Computed values

crystal, theory, valence offset (film less substrate) [eV], conduction offset (film less substrate) [eV]
hexagonal CaIn2P2(0001)/tetragonal Ag2BaGeS4(100) heterostructure, r²SCAN+rVV10 with HSE06 band edges, 0.66, 0.17
SiC(110) (F-43m)/trigonal BaMg2Sb2(0001) heterostructure, r²SCAN+rVV10 with HSE06 band edges, -1.04, 0.02